Computed values

We ran r²SCAN+D4 on F2 O1 Pt1 [P21/m] and found that its D_calc is 8.21 g/cc.
We ran DFT (r2SCAN) on In1 O8 Sb2 Y1 [P2] and found that its D_calc is 6.38 g/cc, its E_hull (compound itself excluded from the hull) is 31 meV atom⁻¹ and its crystal binding energy relative to isolated atoms is 5.01 eV per atom.
When AuSn2 [Fm-3m] is calculated with DFT (PBEsol), the D_calc is 9.686 g/cc, the mean distance to the closest neighbouring atom is 2.892 Å, the unit cell dimension a is 6.678 Å and the mean Au-site bond distance (CN = 8) is 2.892 Å. As measured, AuSn2 (ε, orthorhombic, Pbca) has a density of 10.07 g/cm³.
We ran DFT (r2SCAN) on ordered Pd3Cd0.5Zn0.5 [P4/mmm] and found that its D_calc is 11.14 g/cc, its E_hull (compound itself excluded from the hull) is 14 meV atom⁻¹, its crystal binding energy relative to isolated atoms is 3.71 eV per atom and its density of states at the Fermi level is 0.62 per eV per atom.
When Ca4MnSe5 [R-3m] is calculated with r²SCAN+rVV10, the D_calc is 4.13 g/cc, the E_hull (compound itself excluded from the hull) is 28 meV atom⁻¹ and the crystal binding energy relative to isolated atoms is 4.61 eV per atom.
We ran r²SCAN+rVV10 on RbH2I2Br [Cm] and found that its D_calc is 3.59 g/cc and its crystal binding energy relative to isolated atoms is 2.30 eV per atom.
When WRe3OsAl5 [P4mm] is calculated with DFT (r2SCAN), the D_calc is 12.47 g/cc, the E_hull (compound itself excluded from the hull) is 36 meV atom⁻¹, the crystal binding energy relative to isolated atoms is 6.04 eV per atom and the density of states at the Fermi level is 0.28 per eV per atom.
We ran DFT (r2SCAN) on Gd2 Pd1 Se4 [I-42d] and found that its D_calc is 6.35 g/cc, its E_hull (compound itself excluded from the hull) is 170 meV atom⁻¹ and its crystal binding energy relative to isolated atoms is 4.65 eV per atom.
We ran DFT (r2SCAN) on Ca1 Hf1 Li2 O4 [P2/c] and found that its D_calc is 5.41 g/cc, its E_hull (compound itself excluded from the hull) is 16 meV atom⁻¹ and its crystal binding energy relative to isolated atoms is 5.91 eV per atom.
When Ta2ON2 [Pnma] is calculated with DFT (r2SCAN), the D_calc is 13.48 g/cc, the E_hull (compound itself excluded from the hull) is 66 meV atom⁻¹ and the crystal binding energy relative to isolated atoms is 7.45 eV per atom.
We ran DFT (r2SCAN) on Ac1 O4 Pa1 [R-3m] and found that its D_calc is 9.69 g/cc.
When β-BaCu2S2 is calculated with DFT (PBE), the D_calc is 5.64 g/cc, the E_hull (compound itself excluded from the hull) is 19 meV atom⁻¹ and the crystal binding energy relative to isolated atoms is 3.95 eV per atom.
When Cr3 Pb1 Se6 Tl1 [C2] is calculated with DFT (r2SCAN), the D_calc is 6.51 g/cc, the E_hull (compound itself excluded from the hull) is 49 meV atom⁻¹ and the crystal binding energy relative to isolated atoms is 3.51 eV per atom.
We ran DFT (r2SCAN) on O1 Sr1 [P63/mmc] and found that its D_calc is 5.04 g/cc, its E_hull (compound itself excluded from the hull) is 48 meV atom⁻¹ and its crystal binding energy relative to isolated atoms is 5.24 eV per atom. Experiment gives O1 Sr1 (Fm-3m) a cohesive energy of 1002 kJ/mol (atomization energy of the solid). Experiment gives O1 Sr1 (cubic, Fm-3m) a density of 5.1 g/cm³ (298 K).
We ran DFT (r2SCAN) on MgCo2Ge2 [I4/mmm] and found that its D_calc is 6.49 g/cc, its E_hull (compound itself excluded from the hull) is 84 meV atom⁻¹, its crystal binding energy relative to isolated atoms is 3.87 eV per atom and its density of states at the Fermi level is 0.38 per eV per atom.
We ran DFT (r2SCAN) on Ba2MnWO6 [R-3m] and found that its D_calc is 7.01 g/cc, its E_hull (compound itself excluded from the hull) is 80 meV atom⁻¹ and its crystal binding energy relative to isolated atoms is 5.95 eV per atom.
When Br3 Ca1 Tl1 [R3c] is calculated with r²SCAN+rVV10, the D_calc is 4.73 g/cc, the E_hull (compound itself excluded from the hull) is 36 meV atom⁻¹ and the crystal binding energy relative to isolated atoms is 3.55 eV per atom.
When Be5 Br4 Sb2 [P31m] is calculated with r²SCAN+rVV10, the D_calc is 3.99 g/cc, the E_hull (compound itself excluded from the hull) is 203 meV atom⁻¹ and the crystal binding energy relative to isolated atoms is 3.23 eV per atom.
We ran DFT (r2SCAN) on Br6 Na3 Sc1 [P21/c] and found that its D_calc is 3.52 g/cc, its E_hull (compound itself excluded from the hull) is 15 meV atom⁻¹ and its crystal binding energy relative to isolated atoms is 3.38 eV per atom.
When I1 La1 Si1 [P-3m1] is calculated with r²SCAN+rVV10, the D_calc is 5.34 g/cc, the E_hull (compound itself excluded from the hull) is -23 meV atom⁻¹, the crystal binding energy relative to isolated atoms is 4.78 eV per atom and the density of states at the Fermi level is 0.29 per eV per atom.
When B1 H1 Tc2 [P-3m1] is calculated with DFT (r2SCAN), the D_calc is 9.25 g/cc, the E_hull (compound itself excluded from the hull) is 277 meV atom⁻¹, the crystal binding energy relative to isolated atoms is 5.25 eV per atom and the density of states at the Fermi level is 0.68 per eV per atom.
We ran PBE+D3(BJ) on Re1 Se1 Te1 [P63mc] and found that its D_calc is 10.27 g/cc, its mean distance to the closest neighbouring atom is 2.583 Å, its unit cell dimension a is 3.324 Å, its unit cell dimension c is 13.27 Å and its mean Re-site bond distance (CN = 6) is 2.624 Å.
When Be5 Ni1 [F-43m] is calculated with DFT (r2SCAN), the D_calc is 3.57 g/cc, the crystal binding energy relative to isolated atoms is 4.19 eV per atom and the density of states at the Fermi level is 0.17 per eV per atom.
When Ba3Au2O6 [C2/m] is calculated with DFT (r2SCAN), the D_calc is 6.50 g/cc, the E_hull (compound itself excluded from the hull) is 119 meV atom⁻¹ and the crystal binding energy relative to isolated atoms is 4.44 eV per atom.